Crystal  Symmetry  Case  Functional  Result
GeSc4STe6  #164  -  rVV10  lowest zone-centre optic mode frequency (negative when imaginary) 17.79 1/cm
Mo2Al  #164  -  HSE03  lowest zone-centre optic mode frequency (negative when imaginary) 196.5 1/cm
BeCd4Se3Te2  Imm2  at 1 GPa  r2SCAN  lowest zone-centre optic mode frequency (negative when imaginary) 26.13 1/cm
BaSeCl  #71  -  PBEsol  lowest zone-centre optic mode frequency (negative when imaginary) 29.80 1/cm; orientationally averaged electronic relative permittivity εr,∞ 4.118; n∞ (orientational average) 2.029